Rb2AgTaSe4 in Fddd by r²SCAN+rVV10 => magnetic moment per formula unit 0.00 μB
V2BrCl7 in Pm by r²SCAN+U+rVV10 (remark: the magnetic order is undecided) => total spin moment per formula unit 2.0 μB
orthorhombic intermetallic NiCu in Pmmn, #59 by GGA-PBE => total spin moment 0.24 μB/formula unit
benitoite-type CaKP3O9 by r²SCAN => net moment 0.00 μB per formula unit
monoclinic yttrium chromium fluoride YCrF7 in P2_1, #4 by r²SCAN (remark: another spin order may be lower) => magnetic moment per formula unit 2.00 μB
tetragonal intermetallic TaNbCo4Ga2 in P4/mmm, #123 by BEEF-vdW (remark: another spin order may be lower) => total magnetic moment 4.00 μB/formula unit
hexagonal scandium molybdenum silicide Sc2Mo3Si in P6_3/mmc, #194 by GGA-PBE => total magnetic moment 0.00 μB/formula unit
orthorhombic FeNO3F in Pna2_1, #33 by r²SCAN+U+rVV10 => total magnetic moment 0.00 μB/formula unit